DFT results

Task: estimate the r²SCAN result for glassy Ti0.3Ga0.29Ge0.21Si0.2Ox (remark: a learned potential made the glass).
Answer: zero-frequency dielectric constant 10.069

Q: What does GGA-PBEsol give for a strontium hexafluorotitanate(001) slab (space group Fm-3m) (thickness t = 12.8 Å)?
A: The E_vac − E_VBM is 8.94 eV.

Q: What does r2SCAN+rVV10 with HSE06 band edges give for the point defect Sn_In in indium formate (space group P6_3)?
A: The ZPL (h⁺ capture at q = -1) is 3.59 eV, the Franck–Condon shift for hole capture at charge -1 is 1.51 eV, the ⟨ħω⟩ (h⁺ capture, initial q = -1) is 53 meV, the classical energy barrier for hole capture by multiphonon emission at charge -1 is 0.72 eV, the luminescence band maximum for radiative capture of a hole by the defect with charge -1 is 2.08 eV and the luminescence band width at 300 K for capture of a hole by the defect with charge -1 is 0.76 eV.

Q: What does r²SCAN give for Tl2SnF4 (space group P2_1/m)?
A: The b-axis electron effective mass is 0.40 m_e, the me* (9° from a*) is 1.7 m_e and the effective mass of electrons at an angle of 9° to the crystallographic c axis is 3.6 m_e.

Q: What does r2SCAN+rVV10 give for monolayer ZrS3 on Cu(100) (remark: the sheet didn't stay whole)?
A: The unrelaxed separation energy per unit area is 2.20 J/m^2, the equilibrium interlayer distance deq is 2.14 Å, the work function Φ of the contact is 4.65 eV and the change in E_vac after adding the 2D layer is 0.340 eV.

Task: estimate the vdW-DF-cx result for HfBi (space group Cmcm).
Answer: formation enthalpy -0.25 eV/atom

Task: estimate the r2SCAN+rVV10 result for SrSe3 (space group P42/ncm).
Answer: net magnetization 0.00 μB/atom

Q: What does r2SCAN+rVV10 give for Ta(110)/CdGeAs2(110)?
A: The minimum atom–atom distance between film and substrate is 2.52 Å and the interfacial dipole energy is 0.48 eV.

Task: estimate the r2SCAN+rVV10 result for an α-tetraarsenic tetrasulfide(111) slab.
Answer: surface energy per unit area 0.17 J/m^2

Q: What does GGA-PBEsol give for Li2HgSiTe4 (space group I-42m)?
A: The c33 is 35.17 GPa, the c44 is 8.40 GPa, the Poisson's ratio (Hill) is 0.347, the longitudinal wave speed cL in a polycrystal is 2.852 km s⁻¹, the polycrystalline transverse sound velocity is 1.379 km s⁻¹ and the Debye temperature derived from elastic moduli is 149.1 K.

Task: estimate the r2SCAN with spin–orbit coupling result for free carriers (electrons) in Ba8As5F (space group I-4).
Answer: max. power factor/τ (T = 300 K) 3.3 ×10¹⁰ W/(m K² s), max. power factor/τ (T = 600 K) 9.5 ×10¹⁰ W/(m K² s) and max. power factor/τ (T = 900 K) 16 ×10¹⁰ W/(m K² s)

Q: What does r2SCAN+rVV10 give for Hg2SnS (space group P2_1/m)?
A: The plasma frequency is 2.93 eV, the rms band velocity at the Fermi level is 8.03 ×10⁵ m/s, the resistivity–mean free path product (ρλ) is 48.9 ×10⁻¹⁶ Ω m², the minimum unscreened plasma frequency is 2.02 eV, the ħω_p (max) is 3.47 eV and the ρ0λ along the best axis is 37.8 ×10⁻¹⁶ Ω m².